With r²SCAN, we obtain for NpCaO₂Br (space group P2₁/m, no. 11) a distance to the next valence band of its spin of 0.07 eV. Calculations on C₁₈H₃₂CuN₂O₁₆ (space group P1̄, no. 2) with r²SCAN+rVV10 yield a distance to the next valence band of its spin of 0.96 eV and a distance to the valence top of the other spin of 0.40 eV.